Calculated properties

crystal & space group & method & remark & result \\
\hline
body-centered cubic tantalum & - & spline MEAM (force field) & - & volume of the unit cell 36.71 Å³; number of atoms in the cell 2 \\
tetragonal CeAu4ZnGa & P4/nmm, tetragonal & DFT (PBEsol) & - & conventional cell volume (14 atoms) 256.6 Å³ \\
rhombohedral NiF3 & R-3c & MACE-MPA-0 (machine-learned potential) & - & conventional cell volume (hexagonal axes) 298.1 Å³; number of formula units Z 6 \\
cadmium zinc selenide (Cd$_{2}$ZnSe$_{3}$) & No. 119 & DFT (PBE) & - & volume of the conventional unit cell 331.6 Å³; number of atoms in the cell 12 \\
cadmium zinc tungsten nitride (CdZnW$_{2}$N$_{4}$) & No. 164 & r2SCAN+rVV10 & - & volume of the conventional unit cell 83.76 Å³; number of formula units Z 1 \\
SnGe$_{3}$Si$_{8}$ & No. 5 & DFT-LDA & doubtful: it relaxed to a cell whose proportions differ from the given one's by over 8% & unit-cell volume (24 atoms) 511.9 Å³ \\
Hf2Zr3N4 & P-3m1 & r2SCAN meta-GGA & - & volume of the conventional unit cell (9 atoms) 119.2 Å³ \\
C11H20AuClN4O & P-1 & r2SCAN+rVV10 & - & unit cell volume 691.6 Å³; number of atoms in the cell 76 \\